DFT results

When Al4SnSiTe2 [I-4] is calculated with DFT-PBEsol, the unit-cell volume (16 atoms) is 448.3 Å³ and the volume per atom is 28.02 Å³.